Compound; Space group; Functional; Remark; Result; expt.
RbTlNiBr6; P312; r²SCAN+U+rVV10; -; "energy above the hull (EAH) 42 meV atom⁻¹; crystal density 4.48 g/cc; heat of formation with spin-orbit effects included -0.893 eV/atom"; -
monoclinic TiP3O9; Cc; r²SCAN+U; -; "energy above the hull (EAH) 7 meV atom⁻¹; crystal density 2.82 g/cc"; -
orthorhombic LiAc4AgO8; Cmmm; DFT-r2SCAN; -; "energy above the hull (EAH) 0.0 meV atom⁻¹; cohesive energy E_c 5.83 eV/atom; crystal density 8.42 g/cc; heat of formation with spin-orbit effects included -2.879 eV/atom"; -
rhombohedral Eu2TeBr2; R-3m; r²SCAN+rVV10; -; "energy above the hull (EAH) 47 meV atom⁻¹; cohesive energy E_c 4.19 eV/atom; crystal density 5.59 g/cc; heat of formation with spin-orbit effects included -2.130 eV/atom"; -
tetragonal KTl(CN)4; I41/a; DFT-r2SCAN; -; "energy above the hull (EAH) 493 meV atom⁻¹; cohesive energy E_c 4.92 eV/atom; crystal density 2.79 g/cc; heat of formation with spin-orbit effects included 0.337 eV/atom"; -
NaNpW2O8; I-4; DFT-r2SCAN; -; "energy above the hull (EAH) 11 meV atom⁻¹; cohesive energy E_c 6.34 eV/atom; crystal density 7.77 g/cc; heat of formation with spin-orbit effects included -2.639 eV/atom"; -
trigonal CsLiNpBr6; P-31c; r²SCAN+rVV10; -; "energy above the hull (EAH) 55 meV atom⁻¹; cohesive energy E_c 3.56 eV/atom; crystal density 4.07 g/cc; heat of formation with spin-orbit effects included -1.759 eV/atom"; -
trigonal TiO2; P3121; DFT-r2SCAN; -; "energy above the hull (EAH) 135 meV atom⁻¹; cohesive energy E_c 6.65 eV/atom; crystal density 2.46 g/cc"; TiO2 (phase not stated): cohesive energy 1913 kJ/mol, or 6.609 eV per atom (enthalpy of atomisation at 298.15 K), density 4.2 g/cm³ (300 K)
monoclinic CuInSeS; Cc; DFT-r2SCAN; -; "energy above the hull (EAH) 2 meV atom⁻¹; cohesive energy E_c 3.54 eV/atom; crystal density 5.26 g/cc"; -
rhombohedral ordered Rb0.375K0.625Br; R-3m; r²SCAN+rVV10; -; "energy above the hull (EAH) 4 meV atom⁻¹; cohesive energy E_c 3.16 eV/atom; crystal density 3.07 g/cc"; -
monoclinic EuHfF7; P21; DFT-r2SCAN; -; "energy above the hull (EAH) 18 meV atom⁻¹; cohesive energy E_c 5.66 eV/atom; crystal density 5.35 g/cc; heat of formation with spin-orbit effects included -4.029 eV/atom"; -
triclinic Na2Cr2O7; P-1; DFT-r2SCAN; -; "energy above the hull (EAH) 0.0 meV atom⁻¹; cohesive energy E_c 4.59 eV/atom; crystal density 2.78 g/cc"; cohesive energy 4730.6 kJ/mol (enthalpy of atomisation at 298 K), density 2.52 g/cm³ (286 K)
monoclinic CePuO5; C2/c; DFT-r2SCAN; -; "energy above the hull (EAH) 128 meV atom⁻¹; cohesive energy E_c 6.07 eV/atom; crystal density 6.90 g/cc; heat of formation with spin-orbit effects included -3.077 eV/atom"; -
tetragonal LaSmCr2O8; I-4m2; r²SCAN+U; 4f levels left out; "energy above the hull (EAH) 10 meV atom⁻¹; crystal density 5.01 g/cc; net magnetic moment excluding 4f moments 0.00 μB per formula unit"; -
SiH4Te; Amm2; r²SCAN+rVV10; -; "energy above the hull (EAH) 31 meV atom⁻¹; cohesive energy E_c 2.78 eV/atom; crystal density 2.41 g/cc; heat of formation with spin-orbit effects included 0.004 eV/atom"; -
monoclinic Rb2Ba3I8; C2/m; r²SCAN+rVV10; -; "energy above the hull (EAH) 98 meV atom⁻¹; cohesive energy E_c 3.43 eV/atom; crystal density 3.65 g/cc; heat of formation with spin-orbit effects included -1.875 eV/atom"; -
monoclinic Cs2Ba2US6; C2/m; r²SCAN+rVV10; -; "energy above the hull (EAH) 59 meV atom⁻¹; cohesive energy E_c 4.60 eV/atom; crystal density 4.08 g/cc; heat of formation with spin-orbit effects included -1.849 eV/atom"; -
BaF4; R-3m; DFT-r2SCAN; -; "energy above the hull (EAH) 12 meV atom⁻¹; cohesive energy E_c 3.63 eV/atom; crystal density 5.04 g/cc"; -
orthorhombic La3Sc5; Cmmm; DFT-r2SCAN; -; "energy above the hull (EAH) 98 meV atom⁻¹; cohesive energy E_c 3.89 eV/atom; crystal density 4.60 g/cc"; -
monoclinic C4H3BrN2O; P21/c; r²SCAN+rVV10; -; "energy above the hull (EAH) 261 meV atom⁻¹; cohesive energy E_c 4.89 eV/atom; crystal density 2.36 g/cc"; -
rhombohedral Sr3CoInO6; R-3c; r²SCAN+U; -; "energy above the hull (EAH) 0.0 meV atom⁻¹; crystal density 6.02 g/cc"; -
monoclinic FePtCl6; C2/c; r²SCAN+U+rVV10; -; "energy above the hull (EAH) 0.0 meV atom⁻¹; crystal density 4.17 g/cc; heat of formation with spin-orbit effects included -0.866 eV/atom"; -
Cs2KPu3O12; R-3m; r²SCAN+U; -; "energy above the hull (EAH) 32 meV atom⁻¹; crystal density 6.13 g/cc"; -
K2NaCrO4; I-4; r²SCAN+U; -; "energy above the hull (EAH) 25 meV atom⁻¹; crystal density 2.76 g/cc"; -